r2SCAN+U shifted to the HSE06 gap predicts that Y2BiFeO7 in Imma, no. 74 has a calculated onset above band gap of 0.54 eV, an onset of direct absorption at 10 per μm of 2.65 eV, a direct absorption at 589 nm of 0.00 per μm and an efficiency of an ideal solar cell 0.5 μm thick by direct absorption of 10.3 %.
r2SCAN+U shifted to the HSE06 gap predicts that Sr2MnTaO6 in C2/m, no. 12 has a calculated onset above band gap of 0.02 eV, an onset of direct absorption at 10 per μm of 3.16 eV, a direct absorption at 589 nm of 0.00 per μm and an efficiency of an ideal solar cell 0.5 μm thick by direct absorption of 10.2 %.
r2SCAN shifted to the HSE06 gap predicts that Eu6Mg7H26 in C2/m, no. 12 has a calculated onset above band gap of 0.14 eV, an onset of direct absorption at 10 per μm of 2.40 eV, a direct absorption at 589 nm of 0.022 per μm and an efficiency of an ideal solar cell 0.5 μm thick by direct absorption of 17.2 %.
r2SCAN+rVV10 shifted to the HSE06 gap predicts that SnSeS in Pmn21, no. 31 has a calculated onset above band gap of 0.65 eV, an onset of direct absorption at 10 per μm of 2.57 eV, a direct absorption at 589 nm of 1.6 per μm and an efficiency of an ideal solar cell 0.5 μm thick by direct absorption of 16.5 %.
r2SCAN+rVV10 shifted to the HSE06 gap predicts that Tl3LaNp2Se6 in C2/m has a calculated onset above band gap of 0.55 eV, an onset of direct absorption at 10 per μm of 2.40 eV, a direct absorption at 589 nm of 0.00 per μm and an efficiency of an ideal solar cell 0.5 μm thick by direct absorption of 11.1 %.
r2SCAN+rVV10 shifted to the HSE06 gap gives SbTeAt in C2/m, no. 12 a calculated onset above band gap of 0.28 eV, an onset of direct absorption at 10 per μm of 1.64 eV, a direct absorption at 589 nm of 28 per μm and an efficiency of an ideal solar cell 0.5 μm thick by direct absorption of 24.8 %.
r2SCAN shifted to the HSE06 gap gives Cu2ZnSnS4 in I-42m, no. 121 a calculated onset above band gap of 0.02 eV, an onset of direct absorption at 10 per μm of 2.14 eV, a direct absorption at 589 nm of 9.2 per μm and an efficiency of an ideal solar cell 0.5 μm thick by direct absorption of 32.4 %.
r2SCAN shifted to the HSE06 gap predicts that CsNb4Cl11 in Pmma, no. 51 has a calculated onset above band gap of 0.15 eV, an onset of direct absorption at 10 per μm of 1.58 eV and an efficiency of an ideal solar cell 0.5 μm thick by direct absorption of 26.7 %.
r2SCAN+U+rVV10 shifted to the HSE06 gap gives Rb3Cd2MnBr9 in P-3m1 a calculated onset above band gap of 0.98 eV, an onset of direct absorption at 10 per μm of 4.31 eV, a direct absorption at 589 nm of 0.00 per μm and an efficiency of an ideal solar cell 0.5 μm thick by direct absorption of 2.8 %.
r2SCAN+U shifted to the HSE06 gap gives Ac2MnIrO8 in P-1 a calculated onset above band gap of 0.03 eV, an onset of direct absorption at 10 per μm of 1.94 eV and an efficiency of an ideal solar cell 0.5 μm thick by direct absorption of 32.2 %.
r2SCAN shifted to the HSE06 gap gives KMnTeO6 in P312, no. 149 a calculated onset above band gap of 0.01 eV, an onset of direct absorption at 10 per μm of 1.23 eV, a direct absorption at 589 nm of 11 per μm and an efficiency of an ideal solar cell 0.5 μm thick by direct absorption of 32.4 %.
r2SCAN+U shifted to the HSE06 gap gives LiNiPtO4 in Imma a calculated onset above band gap of 0.44 eV, an onset of direct absorption at 10 per μm of 2.08 eV, a direct absorption at 589 nm of 14 per μm and an efficiency of an ideal solar cell 0.5 μm thick by direct absorption of 15.9 %.
r2SCAN+rVV10 shifted to the HSE06 gap gives Cs2AgVS4 in Fddd, no. 70 a calculated onset above band gap of 0.20 eV, an onset of direct absorption at 10 per μm of 2.77 eV, a direct absorption at 589 nm of 0.00 per μm and an efficiency of an ideal solar cell 0.5 μm thick by direct absorption of 9.5 %.
r2SCAN+rVV10 shifted to the HSE06 gap gives Sr2ZnBiAs in Cmc21, no. 36 a calculated onset above band gap of 0.88 eV, an onset of direct absorption at 10 per μm of 1.92 eV, a direct absorption at 589 nm of 16 per μm and an efficiency of an ideal solar cell 0.5 μm thick by direct absorption of 10.5 %.